Calculated properties

Compound, Space group, System, Functional, Result, experiment
zinc-blende AlAs, F-43m, -, GGA-PBE, calculated least direct gap 1.78 eV, smallest direct gap = 3.13 eV
K5V3Cl12, "P-62m, hexagonal", -, HSE, calculated gap of one spin 6.21 eV, -
CaLa2Ir, R-3m, "(11-20) surface, 4.1 Å film", HSE12+SOC, work function 2.73 eV, -
Th3MoN6, Cmc21, -, r²SCAN, mean Bader basin volume (Th) 18.9 Å³; mean Bader basin volume (Mo) 12.1 Å³; mean Bader basin volume (N) 15.3 Å³, -
Mn2AlCr3S8, "R-3m, rhombohedral", -, r2SCAN and HSE06, static dielectric constant 10.0, -
PtCoNi2Si8, "R-3m, rhombohedral", at 6 GPa, optB88-vdW, density of states within about 0.4 eV of the Fermi level 0.218 states/eV per atom, -
Cu3Au(111) on GeO2(100) (rutile structure), -, -, r2SCAN+rVV10, spacing 2.23 Å, -
TaRh3Ga2, P4/mmm, -, r²SCAN, states at Fermi level with spin-orbit coupling 0.31 per eV per atom, -